Calculated properties

When the thulium chromium silicide TmCr2Si2 in I4/mmm is calculated with r2SCAN meta-GGA, the largest sphere-integrated spin magnetic moment (4f moments omitted) is 2.78 μB. When the strontium dysprosium ruthenium oxide Sr2DyRuO6 in P21/c is calculated with r2SCAN meta-GGA, the largest sphere-integrated spin magnetic moment (4f moments omitted) is 1.60 μB, the average spin splitting in the highest 1 eV of occupied states is 0.014 eV, the average spin splitting within 1 eV above the conduction band minimum is 0.008 eV and the total energy of the lowest non-AM ordering minus that of the lowest AM ordering is -0.6 meV per magnetic atom. We ran r2SCAN meta-GGA on the neodymium iridium oxide Nd6IrO12 in R-3 and found that its largest sphere-integrated spin magnetic moment (4f moments omitted) is 1.23 μB.